## In2Te2Se (space group Cc)
r2SCAN and r2SCAN+rVV10 results
remark: signs depend on the cell's orientation
electrons' part of the Pockels coefficient (r33): -8.63 pm/V
electrons' part of the Pockels coefficient (r23): 2.32 pm/V
electrons' part of the Pockels coefficient (r21): -4.41 pm/V
electrons' part of the Pockels coefficient (r62): -4.20 pm/V
electrons' part of the Pockels coefficient (r13): 2.22 pm/V
electrons' part of the Pockels coefficient (r11): 2.82 pm/V

## NbCoRhGa intermetallic (space group F-43m, cubic)
DFT (r2SCAN) results
nearest neighbours (Co–Ga): 2.64 Å
nearest neighbours (Nb–Co): 2.64 Å
nearest neighbours (Rh–Ga): 2.64 Å

## La2FeGeO6 (space group P-1, triclinic)
hybrid DFT (HSE06) results
electronic permittivity: 4.46
refractive index: 2.11
birefringence: 0.051
reflectance below the gap: 0.128
electronic polarisability: 15.5 Å³ per formula unit

## Mg2MnCdSeTe3 (space group Pm, monoclinic), constrained to the Mg2CdHgSeTe3 lattice
rSCAN results
magnetic moment: 0.6 μB/atom